ScAuZn (Immm) | r²SCAN | E_coh: 3.62 eV/atom | density of states at the Fermi level: 0.42 per eV per atom | bare linear specific-heat coefficient γb: 2.94 mJ/(mol K²) | ρ: 9.56 g/cm³ | spin-orbit-corrected formation energy per atom: -0.668 eV/atom
α-Dy₂S₃ | r²SCAN | phonon contribution to the entropy (T = 50 K): 16.5 J/(mol K) | phonon contribution to the entropy (T = 100 K): 52.0 J/(mol K) | phonon contribution to the entropy (T = 200 K): 114.5 J/(mol K) | phonon contribution to the entropy (T = 298 K): 159.0 J/(mol K) | phonon contribution to the entropy (T = 600 K): 242.5 J/(mol K) | phonon contribution to the entropy (T = 1000 K): 305.5 J/(mol K)
AgMoO₃F (P2₁/m) | r²SCAN | phonon contribution to the entropy (T = 50 K): 19.8 J/(mol K) | phonon contribution to the entropy (T = 100 K): 53.4 J/(mol K) | phonon contribution to the entropy (T = 200 K): 111.0 J/(mol K) | phonon contribution to the entropy (T = 298 K): 155.4 J/(mol K) | phonon contribution to the entropy (T = 600 K): 246.6 J/(mol K) | phonon contribution to the entropy (T = 1000 K): 319.2 J/(mol K)
ScUSe₃ (Cmcm) | r²SCAN | distance to the convex hull: 0.0 meV atom⁻¹ | E_coh: 5.26 eV/atom | density of states at the Fermi level: 0.10 per eV per atom | bare linear specific-heat coefficient γb: 1.20 mJ/(mol K²) | ρ: 7.10 g/cm³ | spin-orbit-corrected formation energy per atom: -1.826 eV/atom
La4RuIn2 (P21/m) | r²SCAN | distance to the convex hull: 76 meV atom⁻¹ | E_coh: 4.30 eV/atom | density of states at the Fermi level: 0.71 per eV per atom | bare linear specific-heat coefficient γb: 11.76 mJ/(mol K²) | ρ: 6.81 g/cm³
LaNi2SbN (Cmcm) | r²SCAN | distance to the convex hull: 7 meV atom⁻¹ | E_coh: 4.84 eV/atom | density of states at the Fermi level: 0.68 per eV per atom | bare linear specific-heat coefficient γb: 8.00 mJ/(mol K²) | ρ: 7.99 g/cm³ | spin-orbit-corrected formation energy per atom: -0.720 eV/atom
Ba₂La₄As₃O₂ (I4/mmm) | r2SCAN+rVV10 | distance to the convex hull: 39 meV atom⁻¹ | E_coh: 5.38 eV/atom | density of states at the Fermi level: 0.28 per eV per atom | bare linear specific-heat coefficient γb: 7.4 mJ/(mol K²) | ρ: 6.04 g/cm³
NiPd4 (I4/mmm) | r²SCAN | distance to the convex hull: 2 meV atom⁻¹ | E_coh: 4.23 eV/atom | density of states at the Fermi level: 0.95 per eV per atom | bare linear specific-heat coefficient γb: 11.20 mJ/(mol K²) | ρ: 11.36 g/cm³
SrY₅ (Cm) | r²SCAN | distance to the convex hull: 92 meV atom⁻¹ | E_coh: 3.64 eV/atom | density of states at the Fermi level: 0.99 per eV per atom | bare linear specific-heat coefficient γb: 14.04 mJ/(mol K²) | ρ: 4.10 g/cm³
Ca4La (R-3m) | r²SCAN | distance to the convex hull: 20 meV atom⁻¹ | E_coh: 2.43 eV/atom | density of states at the Fermi level: 0.82 per eV per atom | bare linear specific-heat coefficient γb: 9.65 mJ/(mol K²) | ρ: 2.35 g/cm³
SnSO₄ (P1̄) | r2SCAN+rVV10 | phonon contribution to the entropy (T = 50 K): 19.2 J/(mol K) | phonon contribution to the entropy (T = 100 K): 49.2 J/(mol K) | phonon contribution to the entropy (T = 200 K): 97.2 J/(mol K) | phonon contribution to the entropy (T = 298 K): 134.4 J/(mol K) | phonon contribution to the entropy (T = 600 K): 216.0 J/(mol K) | phonon contribution to the entropy (T = 1000 K): 285.6 J/(mol K); vs expt.: SnSO4 (Pnma): standard entropy = 138.57 J/(mol K) (298 K)
Ca₃FeN₃ (P6₃/m) | r²SCAN | distance to the convex hull: 0.0 meV atom⁻¹ | E_coh: 4.54 eV/atom | density of states at the Fermi level: 0.16 per eV per atom | bare linear specific-heat coefficient γb: 2.59 mJ/(mol K²) | ρ: 3.28 g/cm³
Cs₂KFe(CN)₆ (P2₁/c) | r²SCAN | phonon contribution to the entropy (T = 50 K): 86 J/(mol K) | phonon contribution to the entropy (T = 100 K): 189 J/(mol K) | phonon contribution to the entropy (T = 200 K): 341 J/(mol K) | phonon contribution to the entropy (T = 298 K): 453 J/(mol K) | phonon contribution to the entropy (T = 600 K): 680 J/(mol K) | phonon contribution to the entropy (T = 1000 K): 861 J/(mol K)
MgHg₃Te₄ (I4̄2m) | r²SCAN | lowest Γ-point phonon frequency excluding acoustic modes (imaginary reported as negative): 19.92 cm-1 | isotropically averaged linear thermal expansion coefficient (TEC) at room temperature: 5.040 ppm/K | mode-averaged Grüneisen parameter at room temperature: 0.516 | heat capacity Cp at room temperature: 194.56 J/(mol K) | entropy S at T = 298.15 K: 402.72 J/(mol K)
MgPtGa₂ (Cmcm) | r²SCAN | distance to the convex hull: 0.0 meV atom⁻¹ | E_coh: 3.91 eV/atom | density of states at the Fermi level: 0.32 per eV per atom | bare linear specific-heat coefficient γb: 3.00 mJ/(mol K²) | ρ: 8.75 g/cm³ | spin-orbit-corrected formation energy per atom: -0.629 eV/atom
melt-quenched amorphous Fe-B-Hf (16 at.% B and 12 at.% Hf, balance Fe) | r²SCAN (remark: a learned potential made the glass) | S_vib(300 K): 3.32 k_B per atom | zero-point energy per atom: 44.0 meV atom⁻¹